At the DFT-HSE06 level, HgZnSe2 in #156 shows a unit cell volume of 210.1 Å³, a number of atoms in the cell of 8 and a volume per atom of 26.26 Å³.
According to DFT-r2SCAN, OsSrO3 in #62 has a unit cell volume (20 atoms) of 246.6 Å³.
At the HSE06+D3(BJ) level, Ti2S3Te in #156 shows a unit cell volume of 116.8 Å³ and a number of atoms in the cell of 6.
According to rigid-ion Morse (force field), TiSiO4 in Pnc2 (remark: doubtful: it relaxed to a cell whose proportions differ from the given one's by over 8%) has a cell volume V (12 atoms) of 117.7 Å³.
According to DFT-PBEsol, AlInPbF6 in #149 has a unit cell volume of 159.4 Å³ and a number of atoms in the cell of 9.
According to DFT-PBEsol, Fr4TlBr5 in I4 has a volume of the unit cell (20 atoms) of 929.9 Å³.
At the DFT-r2SCAN level, CdSnGeZnO4 in #6 shows a unit cell volume of 116.2 Å³ and a number of formula units Z of 1.
According to DFT-PBEsol, CuZn2GeO4 in #160 has a unit-cell volume (hexagonal axes, Z = 3) of 289.4 Å³ and a volume per atom of 12.06 Å³.
At the PET-MAD-S 1.6 (machine-learned potential) level, BiRbK2 in #225 shows a unit cell volume (16 atoms) of 648.1 Å³ and a volume per atom of 40.50 Å³.
At the PET-OMAD-S (machine-learned potential) level, GaAl2P3 in Immm shows a unit cell volume of 192.9 Å³, a number of atoms in the cell of 12 and a volume per atom of 16.07 Å³.
According to DFT (LDA), PtRu in #221 has a cell volume of 28.39 Å³ and a number of formula units Z of 1.
At the EAM (force field) level, AlPt2Co in #160 shows a volume of the unit cell (hexagonal axes) of 171.0 Å³ and a number of formula units Z of 3.
According to DFT-r2SCAN, Al2Pt5Mg in #139 has a unit cell volume (Z = 2) of 237.2 Å³ and a volume per atom of 14.83 Å³.
According to r²SCAN+rVV10, zinc germanate in #62 has a unit cell volume of 359.2 Å³ and a number of atoms in the cell of 28.
At the DFT-r2SCAN level, AlNi6La2Si in #12 shows a volume of the conventional unit cell (Z = 2) of 332.6 Å³.
At the DFT-r2SCAN level, SnPb3Al2Zr8MgN4 in #156 shows a volume of the conventional unit cell of 357.2 Å³ and a number of formula units Z of 1.
At the r²SCAN+rVV10 level, Ce2N2Te in #12 shows a unit cell volume of 610.5 Å³, a number of atoms in the cell of 30 and a volume per atom of 20.35 Å³.
At the SevenNet-0 (machine-learned potential) level, Sn3Y5 in #193 shows a conventional cell volume of 461.0 Å³ and a number of formula units Z of 2.
At the DFT-HSE06 level, diplatinum silicide in #225 shows a cell volume (Z = 4) of 183.6 Å³.
According to SevenNet-0 (machine-learned potential), Al4AsBi3 in #215 has a cell volume (Z = 1) of 244.3 Å³.
According to PET-OMat-S (machine-learned potential), Sn5Si3 in #215 has a conventional cell volume (8 atoms) of 240.4 Å³ and a volume per atom of 30.04 Å³.
According to vdW-DF, Mg2Sn4S5Se in Pmm2 has a unit-cell volume of 302.3 Å³ and a number of formula units Z of 1.
At the AM05 level, GaZn2Ti3 in #123 shows a unit cell volume of 89.48 Å³ and a number of formula units Z of 1.
According to DFT-r2SCAN, Cr3Al2CoS8 in #160 has a unit cell volume (hexagonal axes, Z = 3) of 737.1 Å³ and a volume per atom of 17.55 Å³.
At the DFT-PBE level, LaRu2P2 in I4/mmm shows a unit cell volume of 177.9 Å³, a number of atoms in the cell of 10 and a volume per atom of 17.79 Å³.
At the DFT (LDA) level, Al2PBr in #166 shows a cell volume V (hexagonal axes) of 235.2 Å³, a number of atoms in the cell of 12 and a volume per atom of 19.60 Å³.
At the DFT-r2SCAN level, Ga5CoSc in #123 shows a volume of the conventional unit cell of 110.3 Å³, a number of formula units Z of 1 and a volume per atom of 15.76 Å³.
At the DFT-r2SCAN level, hcp thallium metal shows a unit cell volume (2 atoms) of 59.96 Å³ and a volume per atom of 29.98 Å³.
According to OFR2, Ni2W in #71 has a unit-cell volume (6 atoms) of 72.20 Å³.
According to rVV10, GaV3C2 in #194 has a unit-cell volume (12 atoms) of 133.9 Å³.
At the DFT-HSE06 level, Ta2WSiC4 in P3m1 shows a volume of the conventional unit cell (8 atoms) of 102.0 Å³ and a volume per atom of 12.74 Å³.
According to DFT-r2SCAN, SrGeSeO6 in P312 has a conventional cell volume of 113.3 Å³ and a number of atoms in the cell of 9.